DFT results

compound & method & remark & effective work function [eV] \\
\hline
crystalline TaZrC2 on amorphous Al2O3 with 7 O/nm² between them & DFT-r2SCAN & a learned potential made the glass; this method failed its lab check & 4.487 \\